Computed values

compound, symmetry, system, functional, calculated E_g [eV]
VP3O9, P212121, -, hybrid DFT (HSE06), 3.41
C10H9N3, P-1, at p = 1.5 GPa, DD-RSH-CAM, 4.91
Sc6GeAs3S2, C2/m, -, DFT (r2SCAN), 0.00
SnSi2Ge3, I-4m2, +2% uniaxial strain along [001], hybrid DFT (HSE06), 0.81
In3Mg, I4/mmm, -, hybrid DFT (HSE06), 0.00
Al3Ga2BAs6, Cm, ε_biax = +2.4% in the (010) plane, M08-SO, 3.33
MgCaO2, P4/nmm, -, hybrid DFT (HSE06), 4.37
Ta3Cr, Pm-3n, -, DFT-LDA, 0.00